DFT results

According to MACE-MPA-0 (machine-learned potential), HfGeSi2O8 in P2 has a cell volume V of 126.6 Å³ and a number of formula units Z of 1. At the MACE-MPA-0 (machine-learned potential) level, In8P7As in R3 shows a cell volume V (hexagonal axes, 48 atoms) of 1191 Å³ and a volume per atom of 24.81 Å³.